Simulation summary

| crystal | symmetry | functional | wavenumber of the most intense infrared band [cm^-1] | highest infrared intensity among the vibrational modes [km/mol] | infrared intensity sum [km/mol] | highest polar LO phonon frequency [cm^-1] |
|---|---|---|---|---|---|---|
| InTaO3 | C2/m | r²SCAN | 435 | 919 | 6834 | 918 |